Computed values

r2SCAN+rVV10 predicts that C₁₂H₁₄MoO₃Si (P-1) has an n-type DOS effective mass of 4.4 mₑ, an electron effective density of states (Nc) at 300 K of 2.3e+20 cm^-3, a splitting between the lowest and second-lowest conduction bands of 0.03 eV, a hole effective mass mh* of 49 mₑ, an effective hole mass for density of states calculations of 21 mₑ and a valence-band effective DOS at 300 K of 2.4e+21 cm^-3. r2SCAN+U gives SrTi₄O₈ (P-1) an n-type DOS effective mass of 3.6 mₑ, an electron effective density of states (Nc) at 300 K of 1.7e+20 cm^-3, an energy of the next same-spin conduction band above the lowest conduction band of 0.04 eV, a hole effective mass mh* of 8.2 mₑ, an effective hole mass for density of states calculations of 15 mₑ and a valence-band effective DOS at 300 K of 1.5e+21 cm^-3. r2SCAN+rVV10 gives RbIn3S5 (P2/m) an n-type DOS effective mass of 0.63 mₑ, an electron effective density of states (Nc) at 300 K of 1.3e+19 cm^-3, a splitting between the lowest and second-lowest conduction bands of 0.61 eV, a hole effective mass mh* of 2.4 mₑ, an effective hole mass for density of states calculations of 4.9 mₑ and a valence-band effective DOS at 300 K of 2.7e+20 cm^-3. r2SCAN+rVV10 predicts that tetragonal CsAgCl₂ has an n-type DOS effective mass of 0.37 mₑ, an electron effective density of states (Nc) at 300 K of 5.5e+18 cm^-3, a splitting between the lowest and second-lowest conduction bands of 0.76 eV, a hole effective mass mh* of 1.7 mₑ, an effective hole mass for density of states calculations of 6.1 mₑ and a valence-band effective DOS at 300 K of 3.8e+20 cm^-3. r2SCAN+rVV10 predicts that WMoTeSe₃ (P3m1) has an n-type DOS effective mass of 2.0 mₑ, an electron effective density of states (Nc) at 300 K of 7.3e+19 cm^-3, a splitting between the lowest and second-lowest conduction bands of 0.00 eV, a hole effective mass mh* of 0.91 mₑ, an effective hole mass for density of states calculations of 1.8 mₑ and a valence-band effective DOS at 300 K of 5.9e+19 cm^-3. DFT-r2SCAN predicts that K₃TcO₅ (P3₁21) has an n-type DOS effective mass of 8.5 mₑ, an electron effective density of states (Nc) at 300 K of 6.2e+20 cm^-3, a splitting between the lowest and second-lowest conduction bands of 0.03 eV, a hole effective mass mh* of 29 mₑ, an effective hole mass for density of states calculations of 21 mₑ and a valence-band effective DOS at 300 K of 2.4e+21 cm^-3. r2SCAN+rVV10 predicts that LiBaYCl₆ (P-31c) has an n-type DOS effective mass of 8.8 mₑ, an electron effective density of states (Nc) at 300 K of 6.5e+20 cm^-3, a splitting between the lowest and second-lowest conduction bands of 0.00 eV, a hole effective mass mh* of 8.2 mₑ, an effective hole mass for density of states calculations of 16 mₑ and a valence-band effective DOS at 300 K of 1.6e+21 cm^-3. r2SCAN+rVV10 predicts that Sr₂TeCl₂ (P-3m1) has an n-type DOS effective mass of 1.2 mₑ, an electron effective density of states (Nc) at 300 K of 3.5e+19 cm^-3, a splitting between the lowest and second-lowest conduction bands of 1.36 eV, a hole effective mass mh* of 1.5 mₑ, an effective hole mass for density of states calculations of 4.2 mₑ and a valence-band effective DOS at 300 K of 2.1e+20 cm^-3. DFT-r2SCAN predicts that PON (P3₂) has an n-type DOS effective mass of 5.9 mₑ, an electron effective density of states (Nc) at 300 K of 3.6e+20 cm^-3, a splitting between the lowest and second-lowest conduction bands of 0.08 eV, a hole effective mass mh* of 3.2 mₑ, an effective hole mass for density of states calculations of 8.0 mₑ and a valence-band effective DOS at 300 K of 5.6e+20 cm^-3. DFT-r2SCAN gives TaMnCoAl (F-43m) an n-type DOS effective mass of 3.1 mₑ, an electron effective density of states (Nc) at 300 K of 1.4e+20 cm^-3, a splitting between the lowest and second-lowest conduction bands of 0.14 eV, a hole effective mass mh* of 0.95 mₑ, an effective hole mass for density of states calculations of 1.8 mₑ and a valence-band effective DOS at 300 K of 6e+19 cm^-3. r2SCAN+rVV10 gives Rb₄SiS₄ (P4₂/nmc) an n-type DOS effective mass of 0.37 mₑ, an electron effective density of states (Nc) at 300 K of 5.7e+18 cm^-3, a splitting between the lowest and second-lowest conduction bands of 0.28 eV, a hole effective mass mh* of 8.0 mₑ, an effective hole mass for density of states calculations of 9.4 mₑ and a valence-band effective DOS at 300 K of 7.2e+20 cm^-3. DFT-r2SCAN predicts that SmV2O6(IO3) (Pbcm) has an n-type DOS effective mass of 11 mₑ, an electron effective density of states (Nc) at 300 K of 9.8e+20 cm^-3, a splitting between the lowest and second-lowest conduction bands of 0.00 eV, a hole effective mass mh* of 5.6 mₑ, an effective hole mass for density of states calculations of 6.6 mₑ and a valence-band effective DOS at 300 K of 4.2e+20 cm^-3. DFT-r2SCAN predicts that Ac3Al2RhO9 (P-3m1) has an n-type DOS effective mass of 2.7 mₑ, an electron effective density of states (Nc) at 300 K of 1.1e+20 cm^-3, a splitting between the lowest and second-lowest conduction bands of 0.57 eV, a hole effective mass mh* of 3.1 mₑ, an effective hole mass for density of states calculations of 11 mₑ and a valence-band effective DOS at 300 K of 9.3e+20 cm^-3. r2SCAN+rVV10 gives C4H4KN3O5 (P21/c) an n-type DOS effective mass of 5.8 mₑ, an electron effective density of states (Nc) at 300 K of 3.5e+20 cm^-3, a splitting between the lowest and second-lowest conduction bands of 0.00 eV, a hole effective mass mh* of 16 mₑ, an effective hole mass for density of states calculations of 18 mₑ and a valence-band effective DOS at 300 K of 1.8e+21 cm^-3. r2SCAN+rVV10 predicts that CePrH2Cl4 (P-6m2) has an n-type DOS effective mass of 23 mₑ, an electron effective density of states (Nc) at 300 K of 2.7e+21 cm^-3, an energy of the next same-spin conduction band above the lowest conduction band of 0.00 eV, an effective hole mass for density of states calculations of 21 mₑ, a valence-band effective DOS at 300 K of 2.4e+21 cm^-3 and an E(VB) − E(VB−1) in the spin channel of the valence-band maximum of 0.00 eV. DFT-r2SCAN gives LiBr·H₂O (Cmcm) an n-type DOS effective mass of 0.40 mₑ, an electron effective density of states (Nc) at 300 K of 6.3e+18 cm^-3, a splitting between the lowest and second-lowest conduction bands of 1.66 eV, a hole effective mass mh* of 1.5 mₑ, an effective hole mass for density of states calculations of 3.9 mₑ and a valence-band effective DOS at 300 K of 1.9e+20 cm^-3. r2SCAN+rVV10 predicts that BaPbSiS₄ (P2₁/m) has an n-type DOS effective mass of 0.61 mₑ, an electron effective density of states (Nc) at 300 K of 1.2e+19 cm^-3, a splitting between the lowest and second-lowest conduction bands of 0.12 eV, a hole effective mass mh* of 2.2 mₑ, an effective hole mass for density of states calculations of 5.6 mₑ and a valence-band effective DOS at 300 K of 3.3e+20 cm^-3. r2SCAN+rVV10 predicts that C₃H₈N₁₀O₄ (P-1) has an n-type DOS effective mass of 9.6 mₑ, an electron effective density of states (Nc) at 300 K of 7.4e+20 cm^-3, a splitting between the lowest and second-lowest conduction bands of 0.14 eV, a hole effective mass mh* of 11 mₑ, an effective hole mass for density of states calculations of 11 mₑ and a valence-band effective DOS at 300 K of 9.4e+20 cm^-3. r2SCAN+rVV10 gives Cs₄HTeCl (I4mm) an n-type DOS effective mass of 0.46 mₑ, an electron effective density of states (Nc) at 300 K of 7.8e+18 cm^-3, a splitting between the lowest and second-lowest conduction bands of 0.58 eV, a hole effective mass mh* of 2.3 mₑ, an effective hole mass for density of states calculations of 4.9 mₑ and a valence-band effective DOS at 300 K of 2.7e+20 cm^-3. r2SCAN+rVV10 gives K₂TaBr₂Cl₄ (C2/m) an n-type DOS effective mass of 3.1 mₑ, an electron effective density of states (Nc) at 300 K of 1.4e+20 cm^-3, an energy of the next same-spin conduction band above the lowest conduction band of 0.03 eV, a hole effective mass mh* of 5.3 mₑ, an effective hole mass for density of states calculations of 4.4 mₑ and a valence-band effective DOS at 300 K of 2.3e+20 cm^-3. DFT-r2SCAN predicts that Ca₅Ti₂N₆ (P-1) has an n-type DOS effective mass of 0.81 mₑ, an electron effective density of states (Nc) at 300 K of 1.8e+19 cm^-3, a splitting between the lowest and second-lowest conduction bands of 0.32 eV, a hole effective mass mh* of 3.8 mₑ, an effective hole mass for density of states calculations of 5.0 mₑ and a valence-band effective DOS at 300 K of 2.8e+20 cm^-3. DFT-r2SCAN gives K₃NaTe₂O₈ (P-3m1) an n-type DOS effective mass of 0.58 mₑ, an electron effective density of states (Nc) at 300 K of 1.1e+19 cm^-3, a splitting between the lowest and second-lowest conduction bands of 1.09 eV, a hole effective mass mh* of 4.0 mₑ, an effective hole mass for density of states calculations of 5.5 mₑ and a valence-band effective DOS at 300 K of 3.2e+20 cm^-3. DFT-r2SCAN predicts that MgTiN₂ (Pnma) has an n-type DOS effective mass of 1.2 mₑ, an electron effective density of states (Nc) at 300 K of 3.2e+19 cm^-3, a splitting between the lowest and second-lowest conduction bands of 0.27 eV, a hole effective mass mh* of 0.41 mₑ, an effective hole mass for density of states calculations of 0.48 mₑ and a valence-band effective DOS at 300 K of 8.5e+18 cm^-3. r2SCAN+rVV10 gives C₅H₉ErN₂O₈ (C222₁) an n-type DOS effective mass of 8.4 mₑ, an electron effective density of states (Nc) at 300 K of 6.1e+20 cm^-3, a splitting between the lowest and second-lowest conduction bands of 0.01 eV, a hole effective mass mh* of 5.7 mₑ, an effective hole mass for density of states calculations of 6.7 mₑ and a valence-band effective DOS at 300 K of 4.3e+20 cm^-3. DFT-r2SCAN predicts that PuS₂O₉ (P-1) has an n-type DOS effective mass of 26 mₑ, an electron effective density of states (Nc) at 300 K of 3.4e+21 cm^-3, an energy of the next same-spin conduction band above the lowest conduction band of 0.08 eV, a hole effective mass mh* of 32 mₑ, an effective hole mass for density of states calculations of 15 mₑ and a valence-band effective DOS at 300 K of 1.4e+21 cm^-3. r2SCAN+U gives BaCaFe₄O₈ (P-31m) an n-type DOS effective mass of 30 mₑ, an electron effective density of states (Nc) at 300 K of 4e+21 cm^-3, an energy of the next same-spin conduction band above the lowest conduction band of 0.00 eV, a hole effective mass mh* of 5.8 mₑ, an effective hole mass for density of states calculations of 10 mₑ and a valence-band effective DOS at 300 K of 8e+20 cm^-3. r2SCAN+rVV10 predicts that HgGaSeBr (P3m1) has an n-type DOS effective mass of 0.19 mₑ, an electron effective density of states (Nc) at 300 K of 2.1e+18 cm^-3, a splitting between the lowest and second-lowest conduction bands of 2.58 eV, a hole effective mass mh* of 0.70 mₑ, an effective hole mass for density of states calculations of 1.1 mₑ and a valence-band effective DOS at 300 K of 2.7e+19 cm^-3. DFT-r2SCAN gives CsRbCl₂F₈ (I-4) an n-type DOS effective mass of 11 mₑ, an electron effective density of states (Nc) at 300 K of 9.2e+20 cm^-3, a splitting between the lowest and second-lowest conduction bands of 0.01 eV, a hole effective mass mh* of 5.0 mₑ, an effective hole mass for density of states calculations of 4.9 mₑ and a valence-band effective DOS at 300 K of 2.8e+20 cm^-3. DFT-r2SCAN predicts that beta-Li2SO4 (P21/c) has an n-type DOS effective mass of 0.64 mₑ, an electron effective density of states (Nc) at 300 K of 1.3e+19 cm^-3, a splitting between the lowest and second-lowest conduction bands of 1.71 eV, a hole effective mass mh* of 16 mₑ, an effective hole mass for density of states calculations of 21 mₑ and a valence-band effective DOS at 300 K of 2.5e+21 cm^-3. r2SCAN+U gives gillespite-type CaCrSi₄O₁₀ an n-type DOS effective mass of 0.67 mₑ, an electron effective density of states (Nc) at 300 K of 1.4e+19 cm^-3, an energy of the next same-spin conduction band above the lowest conduction band of 0.35 eV, an effective hole mass for density of states calculations of 37 mₑ, a valence-band effective DOS at 300 K of 5.7e+21 cm^-3 and an E(VB) − E(VB−1) in the spin channel of the valence-band maximum of 0.00 eV. DFT-r2SCAN gives Rb₆PuO₆ (R-3) an n-type DOS effective mass of 17 mₑ, an electron effective density of states (Nc) at 300 K of 1.8e+21 cm^-3, an energy of the next same-spin conduction band above the lowest conduction band of 0.00 eV, an energy separation to the opposite-spin conduction band minimum of 0.37 eV, an effective hole mass for density of states calculations of 15 mₑ and a valence-band effective DOS at 300 K of 1.4e+21 cm^-3. DFT-r2SCAN gives Ba₂CaCu₂HgO₆ (Hg1212) an n-type DOS effective mass of 2.1 mₑ, an electron effective density of states (Nc) at 300 K of 7.7e+19 cm^-3, an energy of the next same-spin conduction band above the lowest conduction band of 0.00 eV, a hole effective mass mh* of 0.48 mₑ, an effective hole mass for density of states calculations of 2.7 mₑ and a valence-band effective DOS at 300 K of 1.1e+20 cm^-3.